At the r2SCAN+rVV10 level, the neutral Cd vacancy (VCd) in Cd2TeS (space group #26) (Cd-rich growth conditions) shows an energy of formation of 2.96 eV. According to hybrid DFT (HSE06), the neutral N vacancy (VN) (site 3 of 5) in Al5InN5P (space group #8) (36-atom cell, μi = μi(pure element)) (remark: doubtful: it includes the strain energy of another functional's geometry) has an energy of formation of 4.78 eV. At the DFT (r2SCAN) level, the neutral Co vacancy (VCo) in Pt5Co3 (space group #123) (Wyck. 2h, x/a = 0.5, y/b = 0.5, z/c = 0.38, Co-rich chemical potentials) shows an energy of formation of 1.42 eV. At the DFT (PBEsol) level, a neutral H interstitial in CuSbSnS4 (space group Imma) (28-atom cell, from the pure elements) shows an energy of formation of 0.30 eV. According to r2SCAN+SOC, the neutral Ta vacancy (VTa) in Co2RuTa (space group #139) (32-atom cell, μi = μi(pure element)) (remark: doubtful: it includes the strain energy of another functional's geometry) has an energy of formation of 4.48 eV. According to DFT (PBEsol), the neutral Y vacancy (VY) in GaIr4Y2Ge3 (space group #115) (30-atom cell, μi = μi(pure element)) has an energy of formation of 4.37 eV. At the DFT (PBEsol) level, neutral antisite Ti on the Nb sublattice (TiNb) in NbTiC (space group #166) (24-atom cell, μi = μi(pure element)) shows an energy of formation of -0.24 eV. According to DFT (r2SCAN), the neutral N vacancy (VN) in NbMg2N3 (space group #36) (N-rich growth conditions) has an energy of formation of 4.12 eV. At the DFT (r2SCAN) level, a neutral Y vacancy in Y3BiO7 (space group P-1) (site 2i at 0.27 0.48 0.39, Y-rich) shows an energy of formation of 12.47 eV. According to hybrid DFT (HSE06), the neutral P vacancy (VP) (next to 1 Ga and 3 In) in AlGaIn2P4 (space group #7) (32-atom cell, μi = μi(pure element)) has an energy of formation of 2.61 eV. At the hybrid DFT (HSE06) level, a neutral Ge interstitial in Ba2Pt6SnGe (space group C2/m) (30-atom cell, from the pure elements) (remark: doubtful: it includes the strain energy of another functional's geometry) shows an energy of formation of 0.05 eV. At the DFT (r2SCAN) level, the neutral Cd vacancy (VCd) in Zn2CdS3 (space group #9) (Cd-rich growth conditions) shows an energy of formation of 4.23 eV.